Computed values

According to DFT-r2SCAN, tetragonal W<sub>2</sub>NbTa<sub>3</sub> (space group No. 123) has a unit cell volume of 103.3 Å³, a number of formula units Z of 1 and a volume per atom of 17.21 Å³.

At the DFT-r2SCAN level, tetragonal Zn<sub>2</sub>CuRu (space group No. 123) shows a unit-cell volume (Z = 1) of 51.83 Å³.

According to DFT-PBEsol, Zr3In (space group P63/mmc) has a conventional cell volume of 173.0 Å³ and a number of formula units Z of 2.

At the PET-OMat-S+D3(BJ) (machine-learned potential) level, monoclinic NbAgO<sub>3</sub> (space group No. 12) shows a cell volume V of 321.4 Å³ and a number of atoms in the cell of 20.

According to DFT-r2SCAN, monoclinic In<sub>2</sub>CaO<sub>4</sub> (space group No. 11) has a cell volume (14 atoms) of 197.6 Å³.

At the PET-OMat-S (machine-learned potential) level, rhombohedral ScKSTe (space group No. 160) shows a unit cell volume (hexagonal axes, 12 atoms) of 333.7 Å³.

According to DFT-r2SCAN, monoclinic UMgLi<sub>2</sub>S<sub>4</sub> (space group No. 10) has a volume of the unit cell (Z = 1) of 155.4 Å³.

According to DFT-r2SCAN, CsRb3Te4 (space group Pm) has a volume of the unit cell of 334.9 Å³ and a number of formula units Z of 1.

According to PBE0, tetragonal K<sub>2</sub>TeCl<sub>4</sub> (space group No. 139) has a unit cell volume of 457.7 Å³ and a number of atoms in the cell of 14.

At the DFT-PBEsol level, YTaN2O (space group P3221) shows a cell volume of 184.7 Å³ and a number of formula units Z of 3.

According to PET-MAD-S 1.6+D3(BJ) (machine-learned potential), monoclinic ScSbSeTe<sub>2</sub> (space group No. 12) has a unit cell volume (Z = 4) of 596.2 Å³ and a volume per atom of 29.81 Å³.

According to DFT-r2SCAN, trigonal Ga<sub>9</sub>As<sub>8</sub>N (space group No. 157) has a cell volume (Z = 1) of 381.8 Å³.

At the r2SCAN+rVV10 level, stibioclaudetite (SbAsO3) (space group P21/c) shows a conventional cell volume of 325.4 Å³, a number of formula units Z of 4 and a volume per atom of 16.27 Å³.

At the PET-OMat-S (machine-learned potential) level, hexagonal diamond Si (space group No. 194) shows a unit cell volume (4 atoms) of 81.68 Å³ and a volume per atom of 20.42 Å³.

According to HSEsol, cubic WTa<sub>6</sub>Si (space group No. 200) has a volume of the unit cell (Z = 1) of 135.0 Å³.

According to PET-MAD-S 1.6 (machine-learned potential), orthorhombic AgScBaSe<sub>3</sub> (space group No. 63) has a unit cell volume of 611.9 Å³ and a number of atoms in the cell of 24.